Computed values

Crystal  Symmetry  Case  Functional  Remark  Result  lab value
Pt(001)/HfO₂(1̄11) (baddeleyite type)  -  -  r2SCAN+rVV10  this method failed a lab check: a work of adhesion's change between two substrates  separation work 1.42 J/m²; work of adhesion (capped at twice the metal surface energy) 1.42 J/m²; angle of contact 116 deg  -
Mg₂ZnSeS₂  Cmc2₁  missing magnesium atom (v_Mg)  r2SCAN with HSE06 band edges  -  emission FWHM at 300 K for electron capture in charge state -1 0.40 eV  -
RuPd4Al5  P4/mmm  -  r2SCAN meta-GGA  -  elastic stiffness constant C11 259 GPa; elastic stiffness constant C12 150 GPa; elastic stiffness constant C13 135 GPa; elastic stiffness constant C33 262 GPa; elastic stiffness constant C44 95.1 GPa; elastic stiffness constant C66 102 GPa  -
Sr₃AsCl₃  Pm3̄m  -  r2SCAN+rVV10  -  E_hull 17 meV per atom; cohesive energy (E_coh) 4.22 eV per atom; mass per unit volume 3.33 g/cm³  -
Y₂Co₁₂Si₇  P6̄  -  r2SCAN meta-GGA  -  magnetic moment per atom 0.18 μB/atom  -
Bi4Te3Se3  R3m  at 300 K  r2SCAN+rVV10  -  lattice thermal conductivity κL 1.6 W/(m K); lattice thermal conductivity without isotope scattering 1.6 W/(m K); phonon thermal conductivity for a grain size of 100 nm 1.1 W/(m K); phonon thermal diffusivity Dph 1.2 mm²/s; constant-volume heat capacity 1.27 MJ/(m³ K); anharmonic phonon linewidth as a percentage of phonon frequency (weighted by heat capacity) 3.3  -
Cr4Mn  C2/m  -  r2SCAN meta-GGA  -  maximum ρλ over the transport axes 19.5 ×10⁻¹⁶ Ω m²  -
La2MgRh4Sb3  P-4m2  -  r2SCAN meta-GGA  -  Fermi-level density of states 0.54 per eV per atom  -
ErPdSb  F-43m  -  r2SCAN+rVV10  -  shear modulus of a randomly oriented polycrystal 51.7 GPa; isotropic Young's modulus 133 GPa; orientation-averaged Poisson's ratio 0.288; elastic stiffness c11 166 GPa; elastic stiffness c12 73.6 GPa; elastic stiffness c13 73.6 GPa  Young's modulus 123 GPa (half-Heusler, polycrystal, PEM)
ε-Fe₅Al₈(110) surface  -  terminated by Al over Fe₃Al₂  r2SCAN meta-GGA  -  specific surface energy 1.50 J/m²  -
Sr2NbMoO6  P21/c  -  r2SCAN+U  -  me* along b 0.51 m₀; effective mass of electrons along the crystallographic a axis 0.57 m₀  -
Sr₂N₂I  C2/c  -  r2SCAN meta-GGA  -  magnetic moment per atom 0.00 μB/atom  -
ZrSiO₄ glass  -  chlorine atom occupying an oxygen site (Cl_O), mean value for the sites sampled  HSE06 hybrid DFT  this method missed its lab check; a learned potential made the glass  vertical transition level (0 → +1) relative to the valence band maximum 3.13 eV; vertical charge transition level below the CBM, charge 0 to +1 2.48 eV  -
V₂₅O₃₂  P1  -  r2SCAN+U  -  mass per unit volume 4.98 g/cm³; E_compound − E_competing phases 11 meV per atom  -
AmB₂O₄Cl  P1̄  -  r2SCAN meta-GGA  -  electron band mass 30.00 m₀  -
Zr₂Be₁₇  R3̄m  -  r2SCAN meta-GGA  -  elastic stiffness constant C11 329 GPa; elastic stiffness constant C12 42.3 GPa; elastic stiffness constant C13 19.8 GPa; elastic stiffness constant C33 352 GPa; elastic stiffness constant C44 153 GPa; elastic stiffness constant C14 -5.0 GPa  -